With r²SCAN, we obtain for rhombohedral SrGeF (R$\bar{3}$m) a vibrational entropy (50 K) of 9.0 J/(mol K), a vibrational entropy (100 K) of 31.5 J/(mol K), a vibrational entropy (200 K) of 70.8 J/(mol K), a vibrational entropy (298 K) of 97.8 J/(mol K), a vibrational entropy (600 K) of 148.5 J/(mol K) and a vibrational entropy (1000 K) of 186.3 J/(mol K).
Calculations on tetragonal Ag$_{4}$BaTe$_{3}$ (P4/mmm) with r2SCAN+rVV10 yield a vibrational entropy (50 K) of 114.4 J/(mol K), a vibrational entropy (100 K) of 224.0 J/(mol K), a vibrational entropy (200 K) of 354.4 J/(mol K), a vibrational entropy (298 K) of 432.0 J/(mol K), a vibrational entropy (600 K) of 570.4 J/(mol K) and a vibrational entropy (1000 K) of 672.0 J/(mol K).
Calculations on hexagonal MnCsI$_{3}$ (P6$_{3}$/mmc) with r2SCAN+U+rVV10 yield a vibrational entropy (50 K) of 72.0 J/(mol K), a vibrational entropy (100 K) of 141.5 J/(mol K), a vibrational entropy (200 K) of 222.5 J/(mol K), a vibrational entropy (298 K) of 271.0 J/(mol K), a vibrational entropy (600 K) of 357.5 J/(mol K) and a vibrational entropy (1000 K) of 421.0 J/(mol K).
Calculations on rhombohedral AlScO$_{3}$ (R$\bar{3}$) with r²SCAN yield a vibrational entropy (50 K) of 1.5 J/(mol K), a vibrational entropy (100 K) of 9.0 J/(mol K), a vibrational entropy (200 K) of 38.0 J/(mol K), a vibrational entropy (298 K) of 68.5 J/(mol K), a vibrational entropy (600 K) of 140.0 J/(mol K) and a vibrational entropy (1000 K) of 200.0 J/(mol K).
In the lab, VO5S (phase not stated) shows a standard entropy of 26 cal/(mol K) (298 K). Calculations on beta-VO$_{5}$S (Pnma) with r2SCAN+U yield a vibrational entropy (50 K) of 6.3 J/(mol K), a vibrational entropy (100 K) of 25.9 J/(mol K), a vibrational entropy (200 K) of 70.0 J/(mol K), a vibrational entropy (298 K) of 109.9 J/(mol K), a vibrational entropy (600 K) of 201.6 J/(mol K) and a vibrational entropy (1000 K) of 282.1 J/(mol K).
With r²SCAN, we obtain for tetragonal ZnBeGe$_{2}$As$_{4}$ (I$\bar{4}$2m) a vibrational entropy (50 K) of 22.4 J/(mol K), a vibrational entropy (100 K) of 74.4 J/(mol K), a vibrational entropy (200 K) of 167.2 J/(mol K), a vibrational entropy (298 K) of 234.4 J/(mol K), a vibrational entropy (600 K) of 365.6 J/(mol K) and a vibrational entropy (1000 K) of 465.6 J/(mol K).
With r2SCAN+rVV10, we obtain for tetragonal AlGaBaS$_{4}$ (P4/nbm) a vibrational entropy (50 K) of 23.8 J/(mol K), a vibrational entropy (100 K) of 68.6 J/(mol K), a vibrational entropy (200 K) of 147.7 J/(mol K), a vibrational entropy (298 K) of 205.8 J/(mol K), a vibrational entropy (600 K) of 319.9 J/(mol K) and a vibrational entropy (1000 K) of 407.4 J/(mol K).
With r2SCAN+U, we obtain for trigonal CoBaO$_{2}$ (P3$_{1}$21) a vibrational entropy (50 K) of 12.8 J/(mol K), a vibrational entropy (100 K) of 38.0 J/(mol K), a vibrational entropy (200 K) of 82.0 J/(mol K), a vibrational entropy (298 K) of 114.4 J/(mol K), a vibrational entropy (600 K) of 178.8 J/(mol K) and a vibrational entropy (1000 K) of 228.4 J/(mol K).
With r²SCAN, we obtain for triclinic BaZn$_{2}$B$_{2}$O$_{6}$ (P$\bar{1}$) a vibrational entropy (50 K) of 29 J/(mol K), a vibrational entropy (100 K) of 79 J/(mol K), a vibrational entropy (200 K) of 165 J/(mol K), a vibrational entropy (298 K) of 232 J/(mol K), a vibrational entropy (600 K) of 382 J/(mol K) and a vibrational entropy (1000 K) of 509 J/(mol K).
Calculations on tetragonal LaPb$_{2}$NaS$_{4}$ (I4/mmm) with r2SCAN+rVV10 yield a vibrational entropy (50 K) of 48.0 J/(mol K), a vibrational entropy (100 K) of 124.8 J/(mol K), a vibrational entropy (200 K) of 239.2 J/(mol K), a vibrational entropy (298 K) of 314.4 J/(mol K), a vibrational entropy (600 K) of 450.4 J/(mol K) and a vibrational entropy (1000 K) of 551.2 J/(mol K).
Calculations on rhombohedral BiSrO$_{3}$ (R3) with r²SCAN yield a vibrational entropy (50 K) of 14.5 J/(mol K), a vibrational entropy (100 K) of 42.5 J/(mol K), a vibrational entropy (200 K) of 94.0 J/(mol K), a vibrational entropy (298 K) of 133.5 J/(mol K), a vibrational entropy (600 K) of 213.5 J/(mol K) and a vibrational entropy (1000 K) of 275.5 J/(mol K).
With r2SCAN+U, we obtain for rhombohedral AuFeF$_{6}$ (R$\bar{3}$) a vibrational entropy (50 K) of 17.6 J/(mol K), a vibrational entropy (100 K) of 59.2 J/(mol K), a vibrational entropy (200 K) of 140.8 J/(mol K), a vibrational entropy (298 K) of 204.0 J/(mol K), a vibrational entropy (600 K) of 332.0 J/(mol K) and a vibrational entropy (1000 K) of 431.2 J/(mol K).
With r²SCAN, we obtain for monoclinic ZrYO$_{3}$ (C2) a vibrational entropy (50 K) of 4.5 J/(mol K), a vibrational entropy (100 K) of 21.5 J/(mol K), a vibrational entropy (200 K) of 63.0 J/(mol K), a vibrational entropy (298 K) of 99.5 J/(mol K), a vibrational entropy (600 K) of 176.5 J/(mol K) and a vibrational entropy (1000 K) of 238.0 J/(mol K).
With r²SCAN, we obtain for rhombohedral SrZrB$_{2}$O$_{6}$ (R$\bar{3}$) a vibrational entropy (50 K) of 13 J/(mol K), a vibrational entropy (100 K) of 47 J/(mol K), a vibrational entropy (200 K) of 116 J/(mol K), a vibrational entropy (298 K) of 174 J/(mol K), a vibrational entropy (600 K) of 306 J/(mol K) and a vibrational entropy (1000 K) of 421 J/(mol K).
With r²SCAN, we obtain for hexagonal UNd$_{3}$O$_{6}$Cl$_{3}$ (P6$_{3}$/m) a vibrational entropy (50 K) of 34 J/(mol K), a vibrational entropy (100 K) of 109 J/(mol K), a vibrational entropy (200 K) of 244 J/(mol K), a vibrational entropy (298 K) of 347 J/(mol K), a vibrational entropy (600 K) of 554 J/(mol K) and a vibrational entropy (1000 K) of 715 J/(mol K).
With r2SCAN+rVV10, we obtain for trigonal Sn$_{2}$Sb$_{2}$Te$_{5}$ (P$\bar{3}$m1) a vibrational entropy (50 K) of 89.1 J/(mol K), a vibrational entropy (100 K) of 207.9 J/(mol K), a vibrational entropy (200 K) of 352.8 J/(mol K), a vibrational entropy (298 K) of 441.0 J/(mol K), a vibrational entropy (600 K) of 596.7 J/(mol K) and a vibrational entropy (1000 K) of 711.0 J/(mol K).